Simulation summary

Task: estimate the r2SCAN, against HSE06's band edges result for Pb incorporated on the Ta sublattice (Pb_Ta) in Li2TaNbO6 (space group R3, #146).
Answer: peak emission energy E_em of the defect 2.89 eV and classical capture barrier height in the configuration coordinate diagram 1.72 eV